Computed values

We ran DFT-PBEsol on Mo1 P2 Ti1 (P-6m2) and found that its total spin moment is 0.00 μB/formula unit.
We ran r2SCAN+U+rVV10 on K3Na8Fe(NO3)2(SO4)6·6H2O (R-3) and found that its magnetic moment is 5.00 μB per formula unit.